## orthorhombic Cd<sub>4</sub>OS<sub>3</sub> (Pmn2<sub>1</sub>, orthorhombic), N<sub>S</sub> defect, 4b site (0.25, 0.33, 0.11), under growth conditions most favorable to the defect
r2SCAN with HSE06 band edges results
formation energy with Fermi level in mid gap: 3.34 eV

## P63/mcm Nb5N6(10-10) on Fm-3m PbTe(100)
r2SCAN+rVV10 results
shortest distance across: 2.59 Å
interface dipole: -0.238 eV

## Na2LiBr3 (C2/m)
r2SCAN+rVV10 results
distance to the next valence band: 0.00 eV

## hexagonal ordered Si<sub>0.5</sub>Sn<sub>0.5</sub> (P6<sub>3</sub>mc, hexagonal), (0001) in-plane biaxial strain of -1%
GFN1-xTB (tight binding) results
volume: 27.3 Å³/atom

## rhombohedral MgAg<sub>12</sub>Al<sub>6</sub> (R-3, rhombohedral)
r²SCAN results
bulk modulus: 104 GPa

## TaPd2Ga (P4/mmm)
MACE-MPA-0 (machine-learned potential) results
bulk modulus: 168 GPa

## monoclinic WAlO<sub>4</sub> (P2<sub>1</sub>/c, monoclinic), (010) surface, slab thickness = 6.8 Å
r²SCAN results
density of states within about 0.2 eV of the Fermi level: 0.430 states/eV per atom

## V2Co2Zn (P4/mbm)
r2SCAN + SOC results
magnetic anisotropy constant: 0.35 MJ/m³

## Ga4TiO8 (C2/m)
r²SCAN results
mean phonon frequency (Ga): 244 cm-1
mean phonon frequency (Ti): 298 cm-1
mean phonon frequency (O): 480 cm-1

## a-Ca<sub>0.5</sub>Ti<sub>0.5</sub>O<sub>1.09</sub>N<sub>0.27</sub>/4H-SiC
dielectric-dependent PBE0 results
remark: a learned potential made the glass
calculated insulator gap: 4.579 eV

## cubic MgYFe<sub>4</sub> (F-43m, cubic)
PET-OMat-S (machine-learned potential) results
bulk modulus: 73 GPa

## cubic GeSb<sub>12</sub>O<sub>20</sub> (I23, cubic)
HSE results
magnetic moment: 0.00 μB/atom